## tetragonal Ba2TiSnO6 [P4/mmm], P4/mmm configuration, 33% heteroatomic pairs
PET-OMat-S+D3(BJ) (machine-learned potential) results
energy relative to the Fm-3m order: 12.49 meV/atom